Computed values

Compound & Theory & Cell volume V [Å³] & Number of atoms in the cell & Volume per atom [Å³] \\
\hline
β-Br$_{3}$Sb & r²SCAN+D4 & 552.3 & 16 & 34.52 \\